DFT results

We ran HSE06 on iron at the ruthenium position (Fe_Ru) in WMoRu3Co3 (P-6m2) (1 in 9) and found that its substitutional energy is 1.7 eV.

We ran r2SCAN on TiCuGe (Pnma) and found that its root-mean-square displacement of Ti along one axis at 0 K is 0.043 Å, its root-mean-square displacement of Cu along one axis at 0 K is 0.043 Å and its root-mean-square displacement of Ge along one axis at 0 K is 0.038 Å.

We ran r2SCAN on Y3AgGa3Ge2 (P-62m) and found that its wavelength of the reflectance dip is 660 nm and its R at the reflectance dip is 51 %.

We ran r2SCAN on TaNb2Si2 (P4/mbm) and found that its formation energy is -0.7 eV atom⁻¹.

We ran HSE06 on sulfur at the fluorine position (S_F) in BaGaF5 (P212121) (site 4a at 0.02 0.86 0.0) (remark: further charges may be stable) and found that its (3+/+) CTL above the VBM is 2.77 eV, its (3+/+) CTL below the CBM is 5.77 eV, its (+/0) CTL above the VBM is 3.74 eV, its (+/0) CTL below the CBM is 4.80 eV, its (0/-) CTL above the VBM is 4.23 eV and its (0/-) CTL below the CBM is 4.30 eV.

We ran r2SCAN on Y2WCrSi2C (Cm) and found that its EFG V_zz (C) is -3.02 ×10²¹ V/m² and its EFG asymmetry (C) is 0.53.

We ran HSE06 on ordered GeS0.5Se0.5Te (P3m1) and found that its DOS near E_F (about ±0.2 eV) is 0.588 states/eV per atom.

When Sr2CoN2O8 (C2/m) is calculated with PBEsol (remark: doubtful), the average volume per atom is 13 Å3/atom.

We ran DD-RSH-CAM on lithium in an interstitial position (Li_i) in MoO3-II (P21/m) (remark: further charges may be stable) and found that its (+/0) CTL above the VBM is 3.64 eV and its (+/0) CTL below the CBM is 1.03 eV.

We ran EAM (force field) on Fe3Co6Ni2Pd4 (Cm) (Cm order with 33% unlike pairs) and found that its energy relative to the Cm ordering with 67% unlike pairs is 7.658 meV per atom.

We ran r2SCAN with HSE06 band edges on Li on Zn's site in CaZnO2 (Pna21) and found that its number of unpaired electrons (q = +1) is 0.00, its number of unpaired electrons (q = 0) is 1 and its number of unpaired electrons (q = -1) is 0.00.

We ran r2SCAN on Mn5Fe (Cmmm) and found that its volumetric mass density is 6.93 g/cc.

When electron carriers in Ag5PS4Cl2 (Amm2) is calculated with HSE06 + spin-orbit coupling, the Seebeck coefficient S at T = 600 K and doping concentration 1e+18 cm⁻³ is -414 uV/K, the Seebeck coefficient S at T = 600 K and doping concentration 1e+19 cm⁻³ is -223 uV/K and the Seebeck coefficient S at T = 600 K and doping concentration 1e+20 cm⁻³ is -76 uV/K.

We ran r2SCAN + spin-orbit coupling on HgCd2Te3 (Cmc21) (remark: The undoped crystal's own electrons and holes change the coefficient by 10 μV/K or more up to 10¹⁸ per cm³ at 600 K and up to 10¹⁹ at 900 K, and the second set's often at heavier doping and lower temperature too. Those values, of which some even have their sign reversed, hang on the gap, and on giving electrons and holes the same relaxation time. r2SCAN usually makes a gap too narrow. HSE06 gives these bands a gap of 0.76 eV) and found that its electrical conductivity per relaxation time σ/τ of the undoped material at 300 K is 0.00017 ×10¹⁸ per Ω m s, its electrical conductivity per relaxation time σ/τ of the undoped material at 600 K is 0.037 ×10¹⁸ per Ω m s and its electrical conductivity per relaxation time σ/τ of the undoped material at 900 K is 0.27 ×10¹⁸ per Ω m s.

We ran r2SCAN on SrCuTeF (P4/nmm) (-1.2% uniaxial strain along [100]) (remark: without LO-TO splitting) and found that its maximum zone-center phonon frequency (no LO-TO splitting) is 278 cm-1.

When RbNbSe3 (Cmc21) is calculated with r2SCAN+rVV10, the optical absorption per unit volume of a small spherical particle in water between 400 and 700 nm is 14 μm²/μm³ and the optical absorption per unit volume of a small spherical particle in water between 700 and 1350 nm is 2.8 μm²/μm³.

We ran r2SCAN on Sr2Zn3InAl4 (P-4m2) and found that its shear elastic modulus is 39.7 GPa, its modulus of elasticity in tension is 96.9 GPa, its Poisson's ratio is 0.22, its volumetric mass density is 4.58 g/cc, its bulk modulus −V(∂P/∂V) is 57.7 GPa and its universal anisotropy index (5G_V/G_R + K_V/K_R − 6) is 0.37.

We ran r2SCAN+rVV10 on Sr6Bi2AsP (P21/c) and found that its C11 is 47.7 GPa, its C12 is 27.6 GPa, its C13 is 21.0 GPa, its C22 is 61.7 GPa, its C23 is 21.3 GPa and its C33 is 55.1 GPa.

We ran r2SCAN+rVV10 on PO2 (Pnma) and found that its shear elastic modulus is 37.9 GPa and its modulus of elasticity in tension is 90.2 GPa.

We ran RPA@PBEsol on CoPt2Ni (P4/mmm) (remark: doubtful: it includes the strain energy of another functional's geometry) and found that its formation energy is -0.1 eV atom⁻¹.

When Cs3Sr2USe6 (C2/m) (at 300 K) is calculated with r2SCAN+rVV10, the third-order force as a percentage of the second-order force for classical thermal displacements is 21, the percent of heat-carrying phonon scattering due to four-phonon processes is 11 and the coherence contribution to lattice thermal conductivity in percent is 8.

When LaMgIr (P-62m) is calculated with r2SCAN, the interband ε_2 at 0.5 eV is 71, the interband ε_2 at 0.75 eV is 61, the interband ε_2 at 1 eV is 54, the interband ε_2 at 1.25 eV is 31, the interband ε_2 at 1.5 eV is 23 and the interband ε_2 at 2 eV is 20.

We ran LDA on Mg3PtZn2 (P4/mmm) and found that its DOS near E_F (about ±0.2 eV) is 0.288 states/eV per atom.

When tetragonal cadmium tin phosphide (101) on top of tetragonal cadmium silicon arsenide (101) is calculated with r2SCAN+rVV10, the interface separation work (W_sep) is 1.64 J m-2 and the closest atomic contact across the interface is 2.25 Å.